hexagonal digallium trisulfide in P61, +2% biaxial strain in the (11-20) plane
functional: GGA-PBEsol
lowest ω_opt(Γ) (< 0 if imaginary): 40.99 cm^-1
average high-frequency dielectric constant: 6.187
mean long-wavelength refractive index: 2.487
experimental value: unstrained Ga2S3 (γ, F-43m): electronic permittivity = 5.8 (298 K, infrared reflectivity)

H4LuY in P4/nmm, 2 + 2 superlattice
functional: r2SCAN+D3(BJ)-ATM
volume: 10.9 Å3/atom

GaInSSe in P-3m1, at 600 K
functional: r2SCAN+rVV10
upper cut-off frequency enclosing 50% of the integrated spectral thermal conductivity κ(ω): 52 cm^-1
upper cut-off frequency enclosing 90% of the integrated spectral thermal conductivity κ(ω): 97 cm^-1

Ag2HgSc3 in P4/mmm
functional: PET-OMat-S (machine-learned potential)
second-order elastic constant C44: 42.69 GPa
Poisson's ratio (Voigt–Reuss–Hill average): 0.327
longitudinal wave velocity of the polycrystalline aggregate: 3.999 km s⁻¹
shear sound speed (polycrystalline): 2.028 km s⁻¹
Debye temperature derived from elastic moduli: 245.8 K

La6Ru2Pd in C2/m
functional: r2SCAN meta-GGA
CIELAB lightness L*: 77
color coordinate a*: -2
b* value: 1
CIELAB chroma C*: 2

AgPu3S8Tl4 in R-3m
functional: r2SCAN+rVV10
formation energy: -1.19 eV per atom

Al3AsInSb3 in Amm2, Ga_Al center (next to 1 As and 3 Sb), 1 in 12
functional: r2SCAN meta-GGA
substitutional energy: 0.18 eV

InO12Rb4U3 in I4/mmm
functional: HSE06 hybrid DFT
computed electronic band gap: 2.81 eV

NbCr2 contact on Si (111)
functional: r2SCAN with HSE06 band edges
remark: this method failed its lab check
Schottky barrier height for electrons: 0.41 eV
Schottky barrier height for holes: 0.71 eV

NaSb2Sn2 in R-3m
functional: r2SCAN+rVV10
volume: 30.2 Å3/atom

Mg6SnZn2 in Immm
functional: r2SCAN meta-GGA
unscreened free-carrier plasma energy ħω_p: 5.34 eV
smallest eigenvalue of the unscreened plasma frequency tensor: 4.65 eV
ħω of the lowest plasmon: 11.82 eV
plasmonic quality factor −ε1/ε2 at 633 nm: 1.1
fraction of incident sunlight absorbed by an opaque specimen: 20 %
T_vis of a 10 nm film: 16 %

CaAlSiN3 in Cc
functional: rev-vdW-DF2
formation energy: -1.47 eV per atom